Fr2ZrBr6 [Fm-3m] | r2SCAN+rVV10 | E_form -1.90 eV atom⁻¹
BaZnInBi₂ [C2/m] | r2SCAN+rVV10 | E_form -0.40 eV atom⁻¹
Al₂WO₆ [P4₂/mnm], non-spin-polarized | r2SCAN | E_form -2.85 eV atom⁻¹
MgTiPtZn [F4̄3m] | r2SCAN | E_form -0.59 eV atom⁻¹
GeSi₂C₂ [R3m] | PET-OMAD-S (machine-learned potential) (remark: doubtful: it includes the strain energy of another functional's geometry) | E_form 0.16 eV atom⁻¹
In₇P₃As₄ [R3m] | PET-OMAD-S (machine-learned potential) | E_form -0.19 eV atom⁻¹
In₄HgS₃ [P2/c] | PBEsol | E_form -0.35 eV atom⁻¹
MgMn₂Fe₄Sn₆ [Cmmm] | r2SCAN | E_form 0.02 eV atom⁻¹